{"formula": "GaMnBr2F", "sg": "P4/mmm", "xc": "r2SCAN+U shifted to the HSE06 gap", "long-wavelength index of refraction": 2.13, "high-frequency dielectric constant ε∞": 4.52, "RI at 589 nm": 2.24, "long-wavelength birefringence": 0.089, "optical anisotropy Δn (589 nm)": 0.091, "threshold energy for direct absorption of 1 per micrometer [eV]": 3.20}
{"formula": "ScNaTe2", "sg": "R-3m", "xc": "r2SCAN+rVV10 shifted to the HSE06 gap", "long-wavelength index of refraction": 2.76, "high-frequency dielectric constant ε∞": 7.61, "RI at 589 nm": 3.44, "long-wavelength birefringence": 0.279, "optical anisotropy Δn (589 nm)": 0.841, "threshold energy for direct absorption of 1 per micrometer [eV]": 2.15}
{"formula": "NpInCaCl6", "sg": "P-31c", "xc": "r2SCAN+rVV10 shifted to the HSE06 gap", "long-wavelength index of refraction": 1.75, "high-frequency dielectric constant ε∞": 3.05, "RI at 589 nm": 1.78, "long-wavelength birefringence": 0.037, "optical anisotropy Δn (589 nm)": 0.040, "Abbe's number": 32}
{"formula": "Ti5Na4O12", "sg": "C2/m", "xc": "r2SCAN shifted to the HSE06 gap", "long-wavelength index of refraction": 2.03, "high-frequency dielectric constant ε∞": 4.11, "RI at 589 nm": 2.08, "long-wavelength birefringence": 0.162, "optical anisotropy Δn (589 nm)": 0.181, "Abbe's number": 25}
{"formula": "Cu6La2CaBa3O13", "sg": "Cm", "xc": "r2SCAN shifted to the HSE06 gap", "long-wavelength index of refraction": 2.33, "high-frequency dielectric constant ε∞": 5.44, "RI at 589 nm": 2.56, "long-wavelength birefringence": 0.404, "optical anisotropy Δn (589 nm)": 0.581, "threshold energy for direct absorption of 1 per micrometer [eV]": 2.63}
{"formula": "Pr2C3N6", "sg": "C2/m", "xc": "r2SCAN shifted to the HSE06 gap", "long-wavelength index of refraction": 2.06, "high-frequency dielectric constant ε∞": 4.24, "RI at 589 nm": 2.13, "long-wavelength birefringence": 0.722, "optical anisotropy Δn (589 nm)": 0.812, "Abbe's number": 21}
{"formula": "Cu2Ba2Te2S", "sg": "C2/m", "xc": "r2SCAN+rVV10 shifted to the HSE06 gap", "long-wavelength index of refraction": 2.74, "high-frequency dielectric constant ε∞": 7.48, "RI at 589 nm": 3.11, "long-wavelength birefringence": 0.122, "optical anisotropy Δn (589 nm)": 0.271, "threshold energy for direct absorption of 1 per micrometer [eV]": 1.83}
{"formula": "TlLiCsSb", "sg": "R3m", "xc": "r2SCAN shifted to the HSE06 gap with spin–orbit coupling", "long-wavelength index of refraction": 3.26, "high-frequency dielectric constant ε∞": 10.6, "RI at 589 nm": 3.78, "long-wavelength birefringence": 0.360, "optical anisotropy Δn (589 nm)": 0.831, "threshold energy for direct absorption of 1 per micrometer [eV]": 0.90}
{"formula": "Ba5Bi2O11", "sg": "C2", "xc": "r2SCAN shifted to the HSE06 gap", "long-wavelength index of refraction": 1.98, "high-frequency dielectric constant ε∞": 3.91, "RI at 589 nm": 2.03, "long-wavelength birefringence": 0.048, "optical anisotropy Δn (589 nm)": 0.052, "threshold energy for direct absorption of 1 per micrometer [eV]": 3.14}
{"formula": "Ba3TiMoO8", "sg": "R3m", "xc": "r2SCAN shifted to the HSE06 gap", "long-wavelength index of refraction": 1.94, "high-frequency dielectric constant ε∞": 3.78, "RI at 589 nm": 1.98, "long-wavelength birefringence": 0.023, "optical anisotropy Δn (589 nm)": 0.025, "Abbe's number": 34}
{"formula": "NpAc2Cs2Se6", "sg": "C2/m", "xc": "r2SCAN+rVV10 shifted to the HSE06 gap", "long-wavelength index of refraction": 2.13, "high-frequency dielectric constant ε∞": 4.53, "RI at 589 nm": 2.25, "long-wavelength birefringence": 0.134, "optical anisotropy Δn (589 nm)": 0.182, "threshold energy for direct absorption of 1 per micrometer [eV]": 2.69}
{"formula": "Cs4IBr3", "sg": "Cmmm", "xc": "r2SCAN+rVV10 shifted to the HSE06 gap", "long-wavelength index of refraction": 1.64, "high-frequency dielectric constant ε∞": 2.70, "RI at 589 nm": 1.67, "long-wavelength birefringence": 0.001, "optical anisotropy Δn (589 nm)": 0.001, "Abbe's number": 33}
{"formula": "BiAuSe2", "sg": "R-3m", "xc": "r2SCAN shifted to the HSE06 gap with spin–orbit coupling", "long-wavelength index of refraction": 3.38, "high-frequency dielectric constant ε∞": 11.4, "RI at 589 nm": 4.15, "long-wavelength birefringence": 0.198, "optical anisotropy Δn (589 nm)": 0.273, "threshold energy for direct absorption of 1 per micrometer [eV]": 1.33}
{"formula": "LiSm2IrO6", "sg": "P21/c", "xc": "r2SCAN shifted to the HSE06 gap", "long-wavelength index of refraction": 2.55, "high-frequency dielectric constant ε∞": 6.49, "RI at 589 nm": 2.32, "long-wavelength birefringence": 0.234, "optical anisotropy Δn (589 nm)": 0.920, "threshold energy for direct absorption of 1 per micrometer [eV]": 1.60}
{"formula": "SnInAgS4", "sg": "Imma", "xc": "r2SCAN shifted to the HSE06 gap", "long-wavelength index of refraction": 2.67, "high-frequency dielectric constant ε∞": 7.11, "RI at 589 nm": 2.92, "long-wavelength birefringence": 0.016, "optical anisotropy Δn (589 nm)": 0.029, "threshold energy for direct absorption of 1 per micrometer [eV]": 1.67}
{"formula": "TlNaSiF6", "sg": "P312", "xc": "r2SCAN shifted to the HSE06 gap", "long-wavelength index of refraction": 1.46, "high-frequency dielectric constant ε∞": 2.14, "RI at 589 nm": 1.48, "long-wavelength birefringence": 0.000, "optical anisotropy Δn (589 nm)": 0.001, "Abbe's number": 50}
{"formula": "RbBa2ReO6", "sg": "P21/c", "xc": "r2SCAN shifted to the HSE06 gap", "long-wavelength index of refraction": 2.07, "high-frequency dielectric constant ε∞": 4.29, "RI at 589 nm": 2.16, "long-wavelength birefringence": 0.029, "optical anisotropy Δn (589 nm)": 0.033, "Abbe's number": 16}
{"formula": "RaK2Br6", "sg": "P-1", "xc": "r2SCAN+rVV10 shifted to the HSE06 gap", "long-wavelength index of refraction": 2.01, "high-frequency dielectric constant ε∞": 4.02, "RI at 589 nm": 2.21, "long-wavelength birefringence": 0.785, "optical anisotropy Δn (589 nm)": 1.189, "threshold energy for direct absorption of 1 per micrometer [eV]": 3.05}
{"formula": "FeCeCl6", "sg": "C2/m", "xc": "r2SCAN+U+rVV10 shifted to the HSE06 gap", "long-wavelength index of refraction": 2.07, "high-frequency dielectric constant ε∞": 4.27, "RI at 589 nm": 1.65, "long-wavelength birefringence": 0.240, "optical anisotropy Δn (589 nm)": 2.217, "threshold energy for direct absorption of 1 per micrometer [eV]": 1.81}
{"formula": "Ba3Ti2MoO9", "sg": "C2/m", "xc": "r2SCAN+U shifted to the HSE06 gap", "long-wavelength index of refraction": 2.48, "high-frequency dielectric constant ε∞": 6.15, "RI at 589 nm": 3.22, "long-wavelength birefringence": 0.029, "optical anisotropy Δn (589 nm)": 0.272, "threshold energy for direct absorption of 1 per micrometer [eV]": 2.14}
{"formula": "Fr3LaF6", "sg": "C2/m", "xc": "r2SCAN shifted to the HSE06 gap with spin–orbit coupling", "long-wavelength index of refraction": 1.48, "high-frequency dielectric constant ε∞": 2.18, "RI at 589 nm": 1.49, "long-wavelength birefringence": 0.004, "optical anisotropy Δn (589 nm)": 0.004, "Abbe's number": 63}
{"formula": "ordered K0.5Li0.5Br", "sg": "Cmcm", "xc": "r2SCAN+rVV10 shifted to the HSE06 gap", "long-wavelength index of refraction": 1.66, "high-frequency dielectric constant ε∞": 2.76, "RI at 589 nm": 1.69, "long-wavelength birefringence": 0.008, "optical anisotropy Δn (589 nm)": 0.007, "Abbe's number": 39}
{"formula": "GaInSiF6", "sg": "P3m1", "xc": "r2SCAN shifted to the HSE06 gap", "long-wavelength index of refraction": 1.70, "high-frequency dielectric constant ε∞": 2.90, "RI at 589 nm": 1.74, "long-wavelength birefringence": 0.015, "optical anisotropy Δn (589 nm)": 0.016, "Abbe's number": 24}
{"formula": "LaKCs2F6", "sg": "P21/c", "xc": "r2SCAN shifted to the HSE06 gap", "long-wavelength index of refraction": 1.47, "high-frequency dielectric constant ε∞": 2.17, "RI at 589 nm": 1.48, "long-wavelength birefringence": 0.002, "optical anisotropy Δn (589 nm)": 0.002, "Abbe's number": 82}
{"formula": "SnCa4S5", "sg": "I4/mmm", "xc": "r2SCAN shifted to the HSE06 gap", "long-wavelength index of refraction": 2.87, "high-frequency dielectric constant ε∞": 8.22, "RI at 589 nm": 2.91, "long-wavelength birefringence": 0.632, "optical anisotropy Δn (589 nm)": 0.461, "threshold energy for direct absorption of 1 per micrometer [eV]": 0.76}
{"formula": "SmSrCsBr6", "sg": "P-31c", "xc": "r2SCAN+rVV10 shifted to the HSE06 gap", "long-wavelength index of refraction": 1.70, "high-frequency dielectric constant ε∞": 2.88, "RI at 589 nm": 1.73, "long-wavelength birefringence": 0.004, "optical anisotropy Δn (589 nm)": 0.004, "Abbe's number": 32}
{"formula": "LaBiCl6", "sg": "C2/m", "xc": "r2SCAN+rVV10 shifted to the HSE06 gap", "long-wavelength index of refraction": 1.94, "high-frequency dielectric constant ε∞": 3.78, "RI at 589 nm": 2.01, "long-wavelength birefringence": 0.096, "optical anisotropy Δn (589 nm)": 0.108, "Abbe's number": 21}
{"formula": "Na4Ga3Ge3O12Cl", "sg": "P-43n", "xc": "r2SCAN shifted to the HSE06 gap", "long-wavelength index of refraction": 1.56, "high-frequency dielectric constant ε∞": 2.44, "RI at 589 nm": 1.58, "Abbe's number": 47, "threshold energy for direct absorption of 1 per micrometer [eV]": 5.69, "theoretical E_onset − Eg [eV]": 0.23}
{"formula": "BaAs2O6", "sg": "C2/c", "xc": "r2SCAN shifted to the HSE06 gap", "long-wavelength index of refraction": 1.78, "high-frequency dielectric constant ε∞": 3.16, "RI at 589 nm": 1.80, "long-wavelength birefringence": 0.063, "optical anisotropy Δn (589 nm)": 0.065, "Abbe's number": 52}
{"formula": "Hg4AgF10", "sg": "C2/m", "xc": "r2SCAN shifted to the HSE06 gap", "long-wavelength index of refraction": 1.78, "high-frequency dielectric constant ε∞": 3.18, "RI at 589 nm": 1.84, "long-wavelength birefringence": 0.081, "optical anisotropy Δn (589 nm)": 0.101, "threshold energy for direct absorption of 1 per micrometer [eV]": 2.90}
{"formula": "V4O13As2", "sg": "P1", "xc": "r2SCAN shifted to the HSE06 gap", "long-wavelength index of refraction": 2.24, "high-frequency dielectric constant ε∞": 5.00, "RI at 589 nm": 2.38, "long-wavelength birefringence": 0.160, "optical anisotropy Δn (589 nm)": 0.252, "Abbe's number": 8.2}
{"formula": "UAc2Na3Te6", "sg": "C2/m", "xc": "r2SCAN+rVV10 shifted to the HSE06 gap", "long-wavelength index of refraction": 2.49, "high-frequency dielectric constant ε∞": 6.19, "RI at 589 nm": 2.64, "long-wavelength birefringence": 0.181, "optical anisotropy Δn (589 nm)": 0.238, "threshold energy for direct absorption of 1 per micrometer [eV]": 1.59}